Calculated properties

| Crystal | Method | Remark | Phonon entropy at 300 K [k_B per atom] | Phonon zero-point energy [meV per atom] |
|---|---|---|---|---|
| Se-As-Ge-S glass (22 at.% As, 21 at.% Ge and 6 at.% S, balance Se) | r2SCAN+rVV10 | a learned potential made the glass | 4.73 | 29.0 |
| amorphous Si68Ca32 oxynitride with 54% N | r2SCAN+rVV10 | a learned potential made the glass | 1.72 | 95.1 |
| amorphous Si77B23 oxynitride with 77% N | r2SCAN+rVV10 | a learned potential made the glass | 1.20 | 117 |
| Te-Se-Ge glass (31 at.% Se and 5 at.% Ge, balance Te) | r2SCAN+rVV10 | a learned potential made the glass | 5.88 | 19.2 |